According to HSE06, on the structure from r²SCAN+rVV10, of the electrons alone, at long wavelengths, Ge1 Mg1 P2 in I-42d, no. 122 has a refractive index in HSE06 of 2.821 and a birefringence in HSE06 of 0.083.